DFT results

orthorhombic LuNbO3 (Pbcm, No. 57) was studied in r²SCAN+rVV10, where its volume of the unit cell equals 482.8 Å³, its number of atoms in the cell equals 40 and its volume per atom equals 12.07 Å³.